Computed values

- Zr4CoCu in P4/mcc: DFT-r2SCAN modulus of rigidity (G) 17.0 GPa, elastic modulus 48.5 GPa, Poisson ratio (ν) 0.43, density 7.21 g/cm³, incompressibility K 112 GPa, elastic anisotropy index Aᵁ 2.5
- UFe2P2 in I4/mmm, #139: DFT-r2SCAN modulus of rigidity (G) 86.7 GPa, elastic modulus 215 GPa, Poisson ratio (ν) 0.24, density 9.60 g/cm³, incompressibility K 137 GPa, elastic anisotropy index Aᵁ 0.23
- Mg2CoRuP2 in Ibam: DFT-r2SCAN modulus of rigidity (G) 69.5 GPa, elastic modulus 177 GPa, Poisson ratio (ν) 0.27, density 5.08 g/cm³, incompressibility K 128 GPa, elastic anisotropy index Aᵁ 0.13
- Zn3Fe2O7 in Cmc2_1, #36: r²SCAN+U modulus of rigidity (G) 69.7 GPa, elastic modulus 184 GPa, Poisson ratio (ν) 0.32, density 5.87 g/cm³, incompressibility K 171 GPa, elastic anisotropy index Aᵁ 0.08
- Ni6AlSi in P4/mmm: DFT-r2SCAN modulus of rigidity (G) 112 GPa, elastic modulus 288 GPa, Poisson ratio (ν) 0.28, density 7.92 g/cm³, incompressibility K 220 GPa, elastic anisotropy index Aᵁ 0.58
- Nd3NiGa10 in Pmmm, #47: DFT-r2SCAN modulus of rigidity (G) 58 GPa, elastic modulus 142 GPa
- CaGe3 in I4/mmm, #139: r²SCAN+rVV10 modulus of rigidity (G) 37 GPa, elastic modulus 91 GPa
- HfCuAuIn in F-43m, #216: DFT-r2SCAN modulus of rigidity (G) 34.8 GPa, elastic modulus 96.6 GPa, Poisson ratio (ν) 0.39, density 13 g/cm³, incompressibility K 141 GPa, elastic anisotropy index Aᵁ 3.6
- La2MnIr4Ga3 in P-4m2, #115: DFT-r2SCAN modulus of rigidity (G) 42.2 GPa, elastic modulus 115 GPa, Poisson ratio (ν) 0.36, density 11.5 g/cm³, incompressibility K 140 GPa, elastic anisotropy index Aᵁ 0.22
- Zr4SnC3 in P63/mmc: DFT-r2SCAN modulus of rigidity (G) 119 GPa, elastic modulus 289 GPa, Poisson ratio (ν) 0.22, density 6.92 g/cm³, incompressibility K 170 GPa, elastic anisotropy index Aᵁ 0.02
- Ti5VN8 in F-43m, #216: DFT-r2SCAN modulus of rigidity (G) 112 GPa, elastic modulus 291 GPa
- Ca2PdZn2 in Immm, #71: DFT-r2SCAN modulus of rigidity (G) 21.9 GPa, elastic modulus 57.8 GPa, Poisson ratio (ν) 0.32, density 4.84 g/cm³, incompressibility K 50.2 GPa, elastic anisotropy index Aᵁ 1.5
- Ag3Fe3Al2O3F12 in R32, #155: DFT-r2SCAN modulus of rigidity (G) 19 GPa, elastic modulus 52 GPa
- cubic perovskite TlCdF3: DFT-r2SCAN modulus of rigidity (G) 23 GPa, elastic modulus 62 GPa [expt.: shear modulus = 22.8 GPa]
- C30H20Cu4N2O16 in P-1, #2: r²SCAN+rVV10 modulus of rigidity (G) 14.2 GPa, elastic modulus 37.3 GPa, Poisson ratio (ν) 0.31, density 2.07 g/cm³, incompressibility K 26.8 GPa, elastic anisotropy index Aᵁ 8.5
- La2LuMgSi2O9F in P1, #1: DFT-r2SCAN modulus of rigidity (G) 54 GPa, elastic modulus 137 GPa
- Sc2HfTiAs4 in P2/m: DFT-r2SCAN modulus of rigidity (G) 68.2 GPa, elastic modulus 167 GPa, Poisson ratio (ν) 0.23, density 6.55 g/cm³, incompressibility K 101 GPa, elastic anisotropy index Aᵁ 0.69
- SrCa2Ni9 in R-3m, #166: DFT-r2SCAN modulus of rigidity (G) 50.2 GPa, elastic modulus 131 GPa, Poisson ratio (ν) 0.30, density 6.62 g/cm³, incompressibility K 111 GPa, elastic anisotropy index Aᵁ 0.32
- La2ScHfPt2 in Ibam, #72: DFT-r2SCAN modulus of rigidity (G) 21.2 GPa, elastic modulus 58.7 GPa, Poisson ratio (ν) 0.39, density 9.80 g/cm³, incompressibility K 85.6 GPa, elastic anisotropy index Aᵁ 1.2
- PtCu2Au in Cmmm, #65: DFT-r2SCAN modulus of rigidity (G) 58.6 GPa, elastic modulus 159 GPa, Poisson ratio (ν) 0.36, density 15.5 g/cm³, incompressibility K 187 GPa, elastic anisotropy index Aᵁ 1.5
- ZrTaMoIr in F-43m, #216: DFT-r2SCAN modulus of rigidity (G) 109 GPa, elastic modulus 282 GPa, Poisson ratio (ν) 0.30, density 13.7 g/cm³, incompressibility K 230 GPa, elastic anisotropy index Aᵁ 0.39
- Hf8C4ON3 in R-3m, #166: DFT-r2SCAN modulus of rigidity (G) 183 GPa, elastic modulus 443 GPa, Poisson ratio (ν) 0.21, density 13.2 g/cm³, incompressibility K 254 GPa, elastic anisotropy index Aᵁ 0.03
- CaCoP in P4/nmm, #129: r²SCAN+rVV10 modulus of rigidity (G) 36.2 GPa, elastic modulus 83.5 GPa, Poisson ratio (ν) 0.15, density 3.85 g/cm³, incompressibility K 29.9 GPa, elastic anisotropy index Aᵁ 3.1
- InGaSe3 in P6_1, #169: r²SCAN+rVV10 modulus of rigidity (G) 18.0 GPa, elastic modulus 45.8 GPa, Poisson ratio (ν) 0.27, density 5.27 g/cm³, incompressibility K 33.3 GPa, elastic anisotropy index Aᵁ 0.07
- Cu6AuSi in P-6m2, #187: DFT-r2SCAN modulus of rigidity (G) 49.0 GPa, elastic modulus 133 GPa, Poisson ratio (ν) 0.36, density 10.2 g/cm³, incompressibility K 162 GPa, elastic anisotropy index Aᵁ 0.24
- LaZrPt in P4/nmm, #129: r²SCAN+D4 modulus of rigidity (G) 25 GPa, elastic modulus 70 GPa
- PbZn2(BO3)2 in Pccn: DFT-r2SCAN modulus of rigidity (G) 22.3 GPa, elastic modulus 58.5 GPa, Poisson ratio (ν) 0.31, density 5.13 g/cm³, incompressibility K 47.4 GPa, elastic anisotropy index Aᵁ 2.6
- CoRuP in Pnma, #62: DFT-r2SCAN modulus of rigidity (G) 113 GPa, elastic modulus 296 GPa, Poisson ratio (ν) 0.31, density 9.11 g/cm³, incompressibility K 254 GPa, elastic anisotropy index Aᵁ 0.09
- Sc4NiZnGa2 in R-3m, #166: DFT-r2SCAN modulus of rigidity (G) 50.0 GPa, elastic modulus 127 GPa, Poisson ratio (ν) 0.27, density 5.16 g/cm³, incompressibility K 92.7 GPa, elastic anisotropy index Aᵁ 0.77
- Co3MnO8 in P6_3mc, #186: r²SCAN+U modulus of rigidity (G) 90.0 GPa, elastic modulus 228 GPa, Poisson ratio (ν) 0.26, density 5.22 g/cm³, incompressibility K 158 GPa, elastic anisotropy index Aᵁ 0.12
- Cs2LiCu2Fe2TaSe8 in P2, #3: DFT-r2SCAN modulus of rigidity (G) 12 GPa, elastic modulus 30 GPa
- La6AgAu in I4/mmm: DFT-r2SCAN modulus of rigidity (G) 20.2 GPa, elastic modulus 51.4 GPa, Poisson ratio (ν) 0.28, density 7.19 g/cm³, incompressibility K 38.1 GPa, elastic anisotropy index Aᵁ 0.48